Computed values

formula  symmetry  functional  result
Ti4SiN2  P63/mmc, No. 194  r2SCAN  cell volume V (Z = 2) 172.1 Å³; volume per atom 12.29 Å³
Sc4NS3  Cmmm, No. 65  r2SCAN  cell volume V 258.0 Å³; number of atoms in the cell 16
Ta3Ti2CN4  P3m1  r2SCAN  cell volume V 105.7 Å³; number of formula units Z 1
LaHgAl  C2/m, No. 12  r2SCAN  cell volume V (Z = 4) 303.2 Å³
Hg2TeO4  P2/c, No. 13  rev-vdW-DF2  cell volume V 268.6 Å³; number of formula units Z 2; volume per atom 19.18 Å³
SiTe2  Fdd2  HSE06  cell volume V 2876 Å³; number of atoms in the cell 72
Sn4S7Se  R3m, No. 160  PBEsol  cell volume V (hexagonal axes) 847.2 Å³; number of formula units Z 3
DyInS3  R32, No. 155  r²SCAN+rVV10  cell volume V (hexagonal axes, Z = 6) 708.0 Å³
BaSe  Cmcm, No. 63  r²SCAN+rVV10  cell volume V 267.2 Å³; number of formula units Z 4
H2Sb2ZrO6  P-3m1  MACE-MPA-0+D3(BJ) (machine-learned potential)  cell volume V (11 atoms) 165.8 Å³; volume per atom 15.07 Å³
NaScO2  P63/mmc, No. 194  vdW-DF-cx  cell volume V (8 atoms) 95.19 Å³
KAl2NbO6  R3  PBEsol  cell volume V (hexagonal axes) 315.5 Å³; number of atoms in the cell 30
TaNb3C2Sb2  P3m1, No. 156  HSE06  cell volume V 125.2 Å³; number of formula units Z 1
CrFeRh  I4mm, No. 107  r2SCAN  cell volume V 80.34 Å³; number of atoms in the cell 6; volume per atom 13.39 Å³
Hg2CdSTe2  Cm  Stillinger-Weber (force field)  cell volume V 366.7 Å³; number of formula units Z 2; volume per atom 30.56 Å³
Ti4N5  C2/m, No. 12  r2SCAN  cell volume V (Z = 2) 185.9 Å³